First-principles data

## ordered Zr₀.₅Ti₂.₅Co₂ (P4/mmm, no. 123)
DFT-r2SCAN results
bare conduction-electron plasma energy Ep: 3.52 eV
lowest bare plasma energy over all polarisations: 2.82 eV
lowest plasmon frequency: 16.04 eV
solar absorptance of an opaque sample: 44 %
VLT (10 nm film): 21 %
hyperbolic spectral bandwidth Δ(ħω): 0.00 eV

## In0.6875Al0.3125As/In0.4375Al0.4375Ga0.125As on InP(001)
HSE06 with spin–orbit coupling results
CBM of the second layer relative to the first layer: 0.183 eV
VBM of the first layer relative to the second layer: 0.106 eV
calculated bandgap of the first layer: 1.003 eV
calculated bandgap of the second layer: 1.293 eV

## diamond cubic Si, B_Si-B_Si
DFT-r2SCAN results
Eb (B_Si⁻¹ + B_Si⁻¹ → (B_Si–B_Si)⁻², isolated defects minus complex): -1.04 eV

## Gd2 O9 Si3 (P6₃/mcm, no. 193)
r2SCAN, with HSE06's ε∞ results
highest Γ-point phonon frequency including LO–TO splitting: 1136 cm⁻¹

## ordered Cd₀.₅Zn₀.₅O (I-42d, no. 122)
DFT-HSE06 results
calculated direct band gap: 1.45 eV
calculated E_gap with SO coupling: 1.44 eV

## Lu2Ge2O7 (P41212)
DFT-r2SCAN results
vibrational free energy at 50 K: 70 meV per atom
vibrational free energy at 100 K: 68 meV per atom
vibrational free energy at 200 K: 58 meV per atom
vibrational free energy at 298 K: 41 meV per atom
vibrational free energy at 600 K: -47 meV per atom
vibrational free energy at 1000 K: -218 meV per atom

## RbTlPaBr6 (P-31c)
r2SCAN+rVV10 results
electron effective mass: 15.00 m_e

## Be3 Ga2 Nb3 (Cmcm, no. 63)
DFT-r2SCAN results
heat of formation: -0.36 eV/atom

## K1 O8 Te1 V2 (C2/m, no. 12)
DFT-r2SCAN results
optical dielectric constant (real part, 633 nm): 2.8
imaginary part of the dielectric function at 633 nm: 1.3

## Ba1 O3 Se1 (P2₁/m, no. 11)
DFT-r2SCAN results
E_hull: 0.0 meV per atom
E_coh: 4.68 eV/atom
D_calc: 5.02 g/cm³

## C1 Ge1 Ti3 (Cmcm, no. 63), (010) face
DFT-r2SCAN results
electron work function: 4.77 eV

## P2 Rh2 Y1 (P4/nmm, no. 129)
DFT-r2SCAN results
position of the reflectivity dip: 480 nm
reflectance at the dip: 41 %